DFT results

Q: What does r²SCAN+rVV10 give for F5H5Li2Mg3Rb2 in Immm?
A: The net moment is 0.00 μB/formula unit.

Q: What does PBE+U give for Cu9EuMg2 in P6_3/mmc?
A: The net moment is 0.00 μB/formula unit.